[PET-OMat-S (machine-learned potential)] CrPt7 in Fm-3m: volume of the unit cell (32 atoms) = 488.4 Å³
[r2SCAN+D3(BJ)] Sn3SSe3Te2 in P3m1: volume of the unit cell (9 atoms) = 248.9 Å³
[r2SCAN] Zr₂MgN in Cmcm: volume of the unit cell (Z = 4) = 280.5 Å³
[r2SCAN] BaZr₂F₁₀ in C2/c: volume of the unit cell (Z = 4) = 799.2 Å³, volume per atom = 15.37 Å³